Simulation summary

r2SCAN+rVV10 gives matlockite-type BaHBr an average QTAIM charge of Ba of 1.49 e, an average QTAIM charge of H of -0.70 e and an average QTAIM charge of Br of -0.79 e.
BLYP predicts that a neutral Au vacancy in Ni2AuInSb (space group P3m1) (45-atom cell, from the pure elements) (remark: doubtful: it includes the strain energy of another functional's geometry) has a defect formation energy of -0.36 eV.